Computed values

trisodium hexafluorochromate in P2<sub>1</sub>/c, no. 14 | r2SCAN+U | Curie temperature: 0.56 K | mean field temperature: 0.71 K | Curie Weiss temperature: 0.71 K | magnon bandwidth: 0.16 meV | spin wave stiffness: 0.64 meV Å² | exchange stiffness: 0.01 pJ/m